Formula; Symmetry; Theory; Result
Si1 Sn2 Te6; Cm; r²SCAN+rVV10; "unit cell volume 3453 Å³; number of formula units Z 12; volume per atom 31.97 Å³"
F4 Li2 Sr1; I-4; r²SCAN+rVV10; unit cell volume (14 atoms) 176.5 Å³
rhombohedral BaTiO3; -; PBE; unit cell volume (hexagonal axes, 15 atoms) 203.1 Å³
F1 Mg6 N1 Si2; Fm-3m; PET-MAD-S 1.6 (machine-learned potential); "unit cell volume 610.8 Å³; number of atoms in the cell 40"
Heusler Mn2VGa; -; MACE-MPA-0 (a learned potential that was trained on PBE), at its own relaxed structure and not DFT's; unit cell volume (16 atoms) 200.5 Å³
Ni1 Si2 Zr1; P4/nmm; PBEsol; unit cell volume (8 atoms) 118.7 Å³
Ca1 Ni1 O6 Se2; P-1; r²SCAN+U; "unit cell volume 290.8 Å³; number of atoms in the cell 20"
Ca1 Te1; P6_3/mmc; AM05; unit cell volume (4 atoms) 128.4 Å³
Au3 Fe1; I4/mmm; HISS; "unit cell volume (8 atoms) 134.6 Å³; volume per atom 16.82 Å³"
Ge1 O4 Si1; I-4; MACE-MPA-0 (machine-learned potential); "unit cell volume 195.3 Å³; number of formula units Z 2; volume per atom 16.27 Å³"
Au3 Pd1; P6_3/mmc; r²SCAN+rVV10; "unit cell volume 132.6 Å³; number of atoms in the cell 8"
Mg3 O8 Zn5; P3m1; PBEsol; "unit cell volume 189.8 Å³; number of formula units Z 1; volume per atom 11.86 Å³"
La2 O7 Zr2; Cmc2_1; SevenNet-l3i5 (machine-learned potential); unit cell volume (44 atoms) 673.3 Å³
K3 Pm1 S6 Y2; C2/m; r²SCAN+rVV10; "unit cell volume (24 atoms) 624.0 Å³; volume per atom 26.00 Å³"
Mg1 S2 Zn1; Pna2_1; r2SCAN; "unit cell volume 338.0 Å³; number of formula units Z 4"
Al2 B2 Cr1; Imm2; PET-OMat-S (machine-learned potential); "unit cell volume 116.3 Å³; number of formula units Z 2; volume per atom 11.63 Å³"
Ag1 Hf2; I4/mmm; LDA; "unit cell volume 115.6 Å³; number of formula units Z 2"
ordered Sn0.5Si0.5C; P6_3mc; PBEsol; unit cell volume (8 atoms) 105.1 Å³
Ga1 Pt3 Rh2; P6_3/mcm; PBEsol; unit cell volume (Z = 2) 172.8 Å³
Ag1 As1 Cl6 Rb1; C2; PBEsol; "unit cell volume 548.2 Å³; number of formula units Z 2"
Ge3 Pd1 Pt1 Si1 V6; Pm; r2SCAN; "unit cell volume 166.6 Å³; number of formula units Z 1"
Mo1 O12 Re2 Se1; P4mm; SevenNet-0 (machine-learned potential); unit cell volume (Z = 1) 242.9 Å³
Ge1 Mn1 N5 Si2; P-1; r2SCAN; "unit cell volume 601.6 Å³; number of formula units Z 6"
Ag3 Au1 Cd2 Ge2 S4 Se4; C2; r2SCAN; unit cell volume (32 atoms) 792.0 Å³
Ni2 Ru1 Si5 W1; C2; PBEsol; unit cell volume (Z = 2) 254.4 Å³
Al1 As2 Fe1 O6; R3m; PET-OMat-S (machine-learned potential); "unit cell volume (hexagonal axes, Z = 3) 376.4 Å³; volume per atom 12.55 Å³"
anduoite (RuAs2); -; PBEsol; unit cell volume (6 atoms) 99.71 Å³
SrYAl4; I-4m2; WC; "unit cell volume (Z = 2) 290.4 Å³; volume per atom 24.20 Å³"
Cd2Hg2SeTe3; Pmm2; N12; "unit cell volume 267.8 Å³; number of formula units Z 1"
Al2 Nb1 Ti3 W2; I4mm; rMS-RPBEl; unit cell volume (16 atoms) 261.6 Å³
Hg2 Mg1 Pb2 Se5; I-4m2; PET-OMAD-S (machine-learned potential); "unit cell volume 635.1 Å³; number of formula units Z 2; volume per atom 31.76 Å³"
Si1 Sn4; R-3m; AM05; "unit cell volume (hexagonal axes) 959.5 Å³; number of formula units Z 6; volume per atom 31.98 Å³"